First-principles data

At the r2SCAN+rVV10 level, BaSr2MgI8 [P2/m] shows a magnitude of the Sr quadrupole coupling constant of 6.76 MHz, a max. NQR freq. (Sr) of 1.10 MHz, an EFG Vzz (Mg) of 0.59 ×10²¹ V/m², a Mg quadrupolar asymmetry parameter ηQ of 0.17, a magnitude of the Mg quadrupole coupling constant of 2.82 MHz and a max. NQR freq. (Mg) of 0.841 MHz.
According to r2SCAN, a (0001)-oriented surface of RbScO2 [R-3m] (terminated by half a layer of Rb, with O beneath) (remark: The ionisation energy lies outside the usual range, so it may be wrong) has a surface formation energy of 0.63 J/m^2.
According to r2SCAN and r2SCAN+rVV10, CsLiBr2 [P4/nmm] has a low-frequency dielectric constant of 6.6.
According to r2SCAN, Mn2PtAl [I4/mmm] has a maximum local magnetic moment of 3.73 μB, a Js of 0.00 T, an absolute value of the spin polarization at EF of 0.00 % and a lowest energy among non-FM spin configurations, referenced to FM of -76 meV per magnetic atom.